First-principles data

Q: What does r2SCAN give for BaPd2As4 in #139?
A: The formation energy is -0.6 eV per atom.

Q: What does r²SCAN+rVV10 give for Hf2HgC in #194?
A: The formation energy is -0.7 eV per atom.

Q: What does r²SCAN+D4 give for CuAu3I4 in C2/m?
A: The formation energy is -0.1 eV per atom.

Q: What does r²SCAN+rVV10 give for Ir2Ga3 in #164?
A: The formation energy is -0.4 eV per atom.

Task: estimate the HSE06 result for SbBO4 in #82.
Answer: formation energy -1.6 eV per atom

Task: estimate the r²SCAN+U result for La4Ni4O11 in C2/c.
Answer: formation energy -2.5 eV per atom

Task: estimate the r²SCAN+D3 result for Nb2CCl2 in R-3m.
Answer: formation energy -1.2 eV per atom

Q: What does r²SCAN+rVV10 give for GaF2 in #51?
A: The formation energy is -2.5 eV per atom.